First-principles data

When SrNi₄P₂ in P4₂/mnm, No. 136 is calculated with r²SCAN+rVV10, the cell volume is 187.1 Å³ and the number of atoms in the cell is 14.